{"formula": "tetragonal PdNiSn", "sg": "#129", "xc": "DFT-PBEsol", "(ρλ)_c [10⁻¹⁶ Ω m²]": 29.51}